[r2SCAN] Ca3O2 [P4/nmm]: volume = 18.6 Å³ per atom
[HSE06] H₂PbSr₃ [Cmcm, orthorhombic]: lowest optical phonon at the zone centre (negative if imaginary) = 32.73 cm⁻¹
[r2SCAN] TiMnB4 [P6/mmm]: mean interband ε2 from 800 to 2500 nm = 39
[PET-OMat-S (machine-learned potential)] Ag₃Co₃Cu(11-20) surface [R3m, rhombohedral], 5.3 Å slab: surface energy = 1.18 J/m²
[r²SCAN+U] Cl₆MnNaPu [P-31c, trigonal]: mean Bader basin volume (Na) = 9.9 Å³, mean Bader basin volume (Mn) = 11.4 Å³, mean Bader basin volume (Pu) = 20.5 Å³, mean Bader basin volume (Cl) = 33.1 Å³
[r2SCAN] HfMn₂Nb [I4/mmm, tetragonal]: sizes of spin moments (with spin-orbit coupling, Mn) = 3.48 μB
[r2SCAN] Gd(SO4)(OH) [P21/c]: mean phonon frequency (Gd) = 127 cm-1, mean phonon frequency (H) = 1688 cm-1, mean phonon frequency (S) = 698 cm-1, mean phonon frequency (O) = 494 cm-1
[r²SCAN+rVV10] CoFeY₂ [R3m, rhombohedral]: largest spin moment within a sphere = 1.88 μB
[r2SCAN] Mg2TiRh3 [P4/mmm]: energy of formation = -0.73 eV per atom
[r²SCAN+rVV10] C₆H₅K₂NaO₇ [P-1, triclinic]: elastic constant (C45) = -0.2 GPa, elastic constant (C46) = 0.8 GPa, elastic constant (C56) = -0.4 GPa
[r²SCAN+rVV10] TaN (11-20) [P-62m]/PbS (100) junction: shortest distance across = 2.95 Å
[PBEsol] Mg₂PdY [Cmcm, orthorhombic]: density of states within about 0.4 eV of the Fermi level = 0.566 states/eV per atom